Simulation summary

When ordered Ti0.8Zr0.2 in I4/m is calculated with SevenNet-l3i5 (machine-learned potential) (remark: doubtful: it relaxed to a cell whose proportions differ from the given one's by over 8%), the lowest optical-branch frequency at the BZ center (negative for an imaginary mode) is 98.54 cm^-1.
We ran PET-OMat-S (machine-learned potential) on Ba2IrO6Pt in Fm-3m (remark: not the ground state) and found that its lowest optical-branch frequency at the BZ center (negative for an imaginary mode) is -144.0 cm^-1.
When BaIr4La8 in C2/m is calculated with MACE-MPA-0 (machine-learned potential), the lowest optical-branch frequency at the BZ center (negative for an imaginary mode) is 18.46 cm^-1.
We ran DFT-HSE06 on NbPt2 in Immm (+3% uniaxial strain along [010]) and found that its lowest optical-branch frequency at the BZ center (negative for an imaginary mode) is 100.2 cm^-1.
When Cd3ClI2P in Pm is calculated with HSE12s, the lowest optical-branch frequency at the BZ center (negative for an imaginary mode) is 25.64 cm^-1.
We ran DFT-r2SCAN on Cu2HgSnSe2Te2 in Fmm2 (+0.5% uniaxial strain along [010]) and found that its lowest optical-branch frequency at the BZ center (negative for an imaginary mode) is 31.31 cm^-1.
When B2GaMn5 in I4/mcm is calculated with SevenNet-0 (machine-learned potential), the lowest optical-branch frequency at the BZ center (negative for an imaginary mode) is 65.71 cm^-1.
When Ga3AlN4 in I-42m (+1.2% biaxial strain in the (001) plane) is calculated with DFT-PBEsol, the lowest optical-branch frequency at the BZ center (negative for an imaginary mode) is 204.3 cm^-1, the Tr(κL)/3 at room temperature is 102.1 W/m-K, the 300 K lattice thermal conductivity (LTC) transverse to the c axis is 103.9 W/m-K, the lattice contribution to the c-axis thermal conductivity at room temperature is 98.45 W/m-K and the mean phonon thermal conductivity κph at room temperature, excluding phonon-isotope scattering is 110.4 W/m-K.
When AsB2P in P-4m2 (under +1.5% shear between [100] and [001]) is calculated with DFT-r2SCAN, the lowest optical-branch frequency at the BZ center (negative for an imaginary mode) is 261.0 cm^-1, the Tr(κL)/3 at room temperature is 404.4 W/m-K, the 300 K lattice thermal conductivity (LTC) transverse to the c axis is 436.8 W/m-K, the lattice contribution to the c-axis thermal conductivity at room temperature is 339.5 W/m-K and the mean phonon thermal conductivity κph at room temperature, excluding phonon-isotope scattering is 431.6 W/m-K.
We ran DFT-PBEsol on Na4ZnAs2 in R-3m (-0.8% biaxial strain in the (0001) plane) and found that its lowest optical-branch frequency at the BZ center (negative for an imaginary mode) is 36.23 cm^-1.
We ran DFT-PBEsol on InRh3Zn2 in P4/mmm and found that its lowest optical-branch frequency at the BZ center (negative for an imaginary mode) is 102.1 cm^-1.
We ran MACE-MPA-0 (machine-learned potential) on Ag5Zn in Pmmm and found that its lowest optical-branch frequency at the BZ center (negative for an imaginary mode) is 37.96 cm^-1.
We ran DFT-r2SCAN on Ni6BiSb in Cmmm and found that its lowest optical-branch frequency at the BZ center (negative for an imaginary mode) is 65.31 cm^-1.
When TaNi2In in Fm-3m is calculated with DFT-HSE06, the lowest optical-branch frequency at the BZ center (negative for an imaginary mode) is 148.2 cm^-1.
We ran DFT-PBEsol on ordered BeCd0.5Hg0.5S2 in I-4 and found that its lowest optical-branch frequency at the BZ center (negative for an imaginary mode) is 57.58 cm^-1, its direction-averaged optical dielectric constant is 6.717 and its polarization-averaged long-wavelength refractive index is 2.592.
We ran DFT-r2SCAN on ordered LiAl0.5Ga0.5I4 in C2 (uniaxially strained by -1.5% along [001]) and found that its lowest optical-branch frequency at the BZ center (negative for an imaginary mode) is 23.96 cm^-1, its direction-averaged optical dielectric constant is 3.362 and its polarization-averaged long-wavelength refractive index is 1.834.
We ran DFT-PBEsol on AuTa in P4/nmm and found that its lowest optical-branch frequency at the BZ center (negative for an imaginary mode) is 50.99 cm^-1.
When Mo3Ru in Immm is calculated with DFT-r2SCAN, the lowest optical-branch frequency at the BZ center (negative for an imaginary mode) is 89.07 cm^-1.
When AgRbTe in P4/nmm is calculated with BEEF-vdW, the lowest optical-branch frequency at the BZ center (negative for an imaginary mode) is 24.94 cm^-1.
We ran PET-MAD-S 1.6 (machine-learned potential) on K2SnHfSe4 in P2/m (+1.12% shear strain between [100] and [010]) and found that its lowest optical-branch frequency at the BZ center (negative for an imaginary mode) is 56.75 cm^-1.
We ran DFT-HSE06 on Ta3VW2 in P4/mmm and found that its lowest optical-branch frequency at the BZ center (negative for an imaginary mode) is 53.87 cm^-1.
We ran DFT-r2SCAN on Ga3In3P4Sb2 in P3m1 (under +3% shear between [11-20] and [1-100]) and found that its lowest optical-branch frequency at the BZ center (negative for an imaginary mode) is 27.62 cm^-1.
When BaGeMn in P4/nmm is calculated with DFT-PBEsol, the lowest optical-branch frequency at the BZ center (negative for an imaginary mode) is 60.29 cm^-1.
When AlB2-type ScZn2 is calculated with PET-OMat-S (machine-learned potential), the lowest optical-branch frequency at the BZ center (negative for an imaginary mode) is 108.3 cm^-1.